Simulation summary

formula, space group, functional, result
HfIrAuSn, #119, PBEsol, cell volume (Z = 2) 143.2 Å³; volume per atom 17.90 Å³
Ti2AlSi2, #71, PBEsol, cell volume (Z = 2) 147.6 Å³
BiSbTe, P3m1, PBE+D3(BJ), cell volume (9 atoms) 290.5 Å³
Sc5Al3C4, #127, r2SCAN, cell volume (Z = 2) 349.9 Å³
CuAlF6, R32, PBE, cell volume (hexagonal axes) 529.4 Å³; number of atoms in the cell 48
Li2HgGeS2Se2, #42, revTPSS, cell volume 741.6 Å³; number of atoms in the cell 32
AgV2Te4, I41/amd, r2SCAN+rVV10, cell volume 750.7 Å³; number of formula units Z 4; volume per atom 26.81 Å³
ScInO3, #148, r2SCANh, "cell volume (hexagonal axes, Z = 6) 363.6 Å³"
Tl3LuV2O8, #164, r2SCAN+rVV10, cell volume 228.3 Å³; number of formula units Z 1
NaCuSe, #129, PBEsol, cell volume (Z = 2) 110.8 Å³
Si6Ge5C, #157, PBEsol, cell volume (12 atoms) 226.6 Å³
neodymium orthoferrite (NdFeO3), -, r2SCAN, cell volume 237.4 Å³; number of formula units Z 4